Calculated properties

Calculations on the crystalline Ti$_{3}$TaN$_{4}$–a-Al$_{2}$O$_{3}$ interface with DFT-r2SCAN (remark: a learned potential made the glass; this method failed its lab check) yield an effective work function of 3.215 eV.